Computed values

## ScCa3Se4 (Cmmm)
r²SCAN results
electrons per atom (filled shells, Sc 3d): 1.8
band centre from the Fermi level (filled shells, Sc 3d): -3.19 eV
electrons per atom (filled shells, Se 4p): 5.2
band centre from the Fermi level (filled shells, Se 4p): -4.44 eV

## Rh4FeTi3 (C2/m)
r²SCAN results
electrons per atom (filled shells, Ti 3d): 2.8
band centre from the Fermi level (filled shells, Ti 3d): -2.78 eV
electrons per atom (filled shells, Fe 3d): 6.5
band centre from the Fermi level (filled shells, Fe 3d): -3.22 eV
electrons per atom (filled shells, Rh 4d): 8.3
band centre from the Fermi level (filled shells, Rh 4d): -3.36 eV

## CdGaSbO5 (C2/c)
r²SCAN results
electrons per atom (filled shells, Cd 4d): 9.9
band centre from the valence band top (filled shells, Cd 4d): -6.18 eV
electrons per atom (filled shells, Ga 4s): 0.5
band centre from the valence band top (filled shells, Ga 4s): -5.52 eV
electrons per atom (filled shells, Ga 4p): 0.8
band centre from the valence band top (filled shells, Ga 4p): -3.32 eV

## CuLaBaS3 (Pnma)
r²SCAN results
electrons per atom (filled shells, Ba 5p): 6.0
band centre from the valence band top (filled shells, Ba 5p): -12.44 eV
electrons per atom (filled shells, La 5d): 1.8
electrons per atom (filled shells, La 4f): 0.2
band centre from the valence band top (filled shells, La 4f): -1.54 eV
electrons per atom (filled shells, Cu 3d): 9.8

## Bi2PtTe (R-3m)
r2SCAN+rVV10 results
electrons per atom (filled shells, Pt 5d): 9.1
band centre from the Fermi level (filled shells, Pt 5d): -3.24 eV
electrons per atom (filled shells, Bi 6s): 1.9
band centre from the Fermi level (filled shells, Bi 6s): -10.98 eV
electrons per atom (filled shells, Bi 6p): 2.9
band centre from the Fermi level (filled shells, Bi 6p): -3.51 eV

## Ba4TeI4 (C2/m)
r2SCAN+rVV10 results
electrons per atom (filled shells, I 5p): 5.7
band centre from the Fermi level (filled shells, I 5p): -5.09 eV

## Cu2YCaGe2 (P-3m1)
r²SCAN results
electrons per atom (filled shells, Ge 4p): 3.7
band centre from the Fermi level (filled shells, Ge 4p): -2.10 eV

## Rh4SrB (P6/mmm)
r²SCAN results
electrons per atom (filled shells, Rh 4d): 8.3
band centre from the Fermi level (filled shells, Rh 4d): -2.48 eV
electrons per atom (filled shells, B 2p): 2.4
band centre from the Fermi level (filled shells, B 2p): -4.41 eV

## Ba4As2Cl (R-3m)
r2SCAN+rVV10 results
electrons per atom (filled shells, Ba 5p): 6.0
band centre from the Fermi level (filled shells, Ba 5p): -14.26 eV
electrons per atom (filled shells, As 4s): 1.8
band centre from the Fermi level (filled shells, As 4s): -9.66 eV
electrons per atom (filled shells, As 4p): 5.0
band centre from the Fermi level (filled shells, As 4p): -1.74 eV

## In4Zn (I4/mmm)
r²SCAN results
electrons per atom (filled shells, Zn 3d): 10
band centre from the Fermi level (filled shells, Zn 3d): -7.68 eV
electrons per atom (filled shells, In 5s): 1.3
band centre from the Fermi level (filled shells, In 5s): -4.65 eV
electrons per atom (filled shells, In 5p): 1.9
band centre from the Fermi level (filled shells, In 5p): -3.70 eV

## Sr3Ga3Ge2TaO14 (P321)
r²SCAN results
electrons per atom (filled shells, Ga 4s): 0.5
band centre from the valence band top (filled shells, Ga 4s): -5.36 eV
electrons per atom (filled shells, Ga 4p): 0.7
band centre from the valence band top (filled shells, Ga 4p): -3.16 eV
electrons per atom (filled shells, Ge 4s): 0.6
band centre from the valence band top (filled shells, Ge 4s): -6.55 eV

## Ga16Rh7Sc6 (Fm-3m)
r²SCAN results
electrons per atom (filled shells, Ga 4p): 2.2
band centre from the Fermi level (filled shells, Ga 4p): -3.84 eV

## Al6La (P4/nbm)
r²SCAN results
electrons per atom (filled shells, La 5d): 2.5
band centre from the Fermi level (filled shells, La 5d): -2.25 eV
electrons per atom (filled shells, La 4f): 0.1
band centre from the Fermi level (filled shells, La 4f): -1.71 eV
electrons per atom (filled shells, Al 3p): 2.0
band centre from the Fermi level (filled shells, Al 3p): -3.28 eV

## SnInCa (P21/c)
r²SCAN results
electrons per atom (filled shells, In 5s): 1.2
band centre from the Fermi level (filled shells, In 5s): -6.30 eV
electrons per atom (filled shells, In 5p): 2.3
band centre from the Fermi level (filled shells, In 5p): -3.35 eV
electrons per atom (filled shells, Sn 5s): 1.5
band centre from the Fermi level (filled shells, Sn 5s): -7.46 eV

## PtTi3N (Pm-3m)
r²SCAN results
electrons per atom (filled shells, Ti 3d): 2.7
band centre from the Fermi level (filled shells, Ti 3d): -2.40 eV
electrons per atom (filled shells, Pt 5d): 8.9
band centre from the Fermi level (filled shells, Pt 5d): -3.74 eV
electrons per atom (filled shells, N 2p): 4.2
band centre from the Fermi level (filled shells, N 2p): -5.63 eV

## SbP2O6 (Cmcm)
r²SCAN results
electrons per atom (filled shells, Sb 5s): 1.8
band centre from the Fermi level (filled shells, Sb 5s): -8.45 eV
electrons per atom (filled shells, Sb 5p): 1.8
band centre from the Fermi level (filled shells, Sb 5p): -5.18 eV
electrons per atom (filled shells, P 3p): 1.0
band centre from the Fermi level (filled shells, P 3p): -8.02 eV